{"compound": "Cd3TeSeS", "space_group": "P3m1", "method": "r²SCAN+rVV10", "density ρ [g/cm^3]": 5.47, "decomposition energy (negative if stable) [meV atom⁻¹]": 34, "cohesive energy Ec [eV per atom]": 2.69}